DFT results

Calculations on Fm-3m Pt(111) on Fm-3m ZrO2(111) with r2SCAN+rVV10 (remark: this method failed a lab check: work of separation) yield an ideal work of separation (W_sep) of 1.27 J/m^2.
Calculations on LuCu₂O₄ (lutetium copper oxide) (space group I4₁/a, no. 88) with r2SCAN yield a bulk/shear modulus ratio of 2.41, a speed of sound (longitudinal) of 5.87 km/s, a v_t of 3.03 km/s, an average speed of sound of 3.39 km/s, a θ_D of 461 K and a minimum lattice thermal conductivity κ_min of 1.4 W/mK.
With r2SCAN+rVV10, we obtain for Ti₂GaC(0001) on top of Nb₂Se₃(101̄) an ideal work of separation (W_sep) of 2.72 J/m^2, a minimum interfacial distance of 2.43 Å and a contact potential across the interface of -0.02 eV.
With r2SCAN with HSE06 band edges, we obtain for N vacancy in SrMg3TiN4 (space group I41/a) (site 16f at 0.08 0.08 0.69, in the growth that favours it most) a defect formation energy E^f for a mid-gap Fermi level of 0.88 eV.
Calculations on intermetallic Hf₂TaNbCr₈ (space group P4̄m2, no. 115) (1 + 1 superlattice) with PBEsol yield a D(E) averaged from about 0.4 eV below to about 0.4 eV above E_F of 0.755 states/eV per atom, a shear modulus (VRH average) of 85.73 GPa, a Hill Young's modulus E_H of 228.8 GPa, an isotropic Poisson ratio (VRH) of 0.334, a longitudinal acoustic velocity (polycrystalline average) of 5.743 km/s and a polycrystalline shear wave velocity of 2.866 km/s.
Calculations on sanguite (potassium trichloridocuprate(II)) (space group P2₁/c, no. 14) with r2SCAN+rVV10 yield an electron effective mass m_n* (density of states) of 14 m_0, an effective DOS N_c (T = 300 K) of 1.4e+21 cm⁻³, a separation between the lowest conduction band and the next one of the same spin of 0.00 eV, an effective mass (holes) of 11 m_0, a valence band DOS mass of 14 m_0 and an effective DOS N_v (T = 300 K) of 1.3e+21 cm⁻³.
Calculations on Zr₄GaAlC₂ (zirconium gallium aluminum carbide) (space group P6̄m2, no. 187) with r2SCAN yield a wavelength of the dip in R(λ) of 540 nm and a reflectance at the local minimum of the reflection spectrum of 42 %.
With PBEsol, we obtain for FeNiSi (space group Pnma) a bulk modulus B_0 of 192 GPa.
Calculations on a complex of a Li atom occupying a Ga lattice site and an Al atom occupying a Ga lattice site in beta-gallium sesquioxide (space group C2/m, no. 12) with HSE06 (remark: another spin is within 0.1 eV) yield a defect magnetic moment μ in the q = +1 state of 3 μ_B.
With r2SCAN with HSE06 band edges, we obtain for interstitial Zn in AgZnPO4 (space group P21) (in equilibrium with the phases into which the crystal would decompose) (remark: further charges may be stable) a formation energy in the +2 charge state with the Fermi level at the valence band maximum of -1.40 eV and a formation energy in the 0 charge state with the Fermi level at the valence band maximum of 3.61 eV.
With r2SCAN, we obtain for La₆Ir₂O (lanthanum iridium oxide) (space group P2₁/c, no. 14) a number of 5d electrons per lanthanum atom in filled states of 2.1, a mean energy of the filled lanthanum 5d states measured from the Fermi level of -1.79 eV, a number of 4f electrons per lanthanum atom in filled states of 0.2, a mean energy of the filled lanthanum 4f states measured from the Fermi level of -1.95 eV, a number of 5d electrons per iridium atom in filled states of 7.9 and a mean energy of the filled iridium 5d states measured from the Fermi level of -2.68 eV.
With r2SCAN with the gap of HSE06, with independent particles, we obtain for CaAgI3 (space group R-3) a film extinction coefficient at 193 nm of 1.41 and a Re(ñ) of the film at 193 nm of 2.31.